Within r2SCAN, IrPTe (Pbca) is found to have a formation energy per atom of -0.55 eV/atom. CoZn3 (I4/mmm) was studied in r2SCAN, where its D_calc equals 8.32 g/cm3, its formation energy with respect to competing phases equals 33 meV atom⁻¹, its cohesion energy equals 2.30 eV/atom and its DOS at the Fermi level equals 0.14 per eV per atom. Within r2SCAN, Ca2InSn3 (Cmmm) is found to have an elastic constant C44 of 23.2 GPa, an elastic constant C55 of 26.3 GPa and an elastic constant C66 of 26.9 GPa. Ca2SnMoO6 (P21/c) was studied in r2SCAN, where its hull distance equals 87 meV atom⁻¹, its cohesion energy equals 5.53 eV/atom, its D_calc equals 5.32 g/cm3 and its DFT+SOC formation energy equals -2.519 eV/atom.